First-principles data

Compound  Space group  Method  Total spin moment [μB/formula unit]
Sr2AgO2Br  No. 166  r2SCAN+rVV10  0.00
BaMnWO6  No. 149  rMGGAC  3.00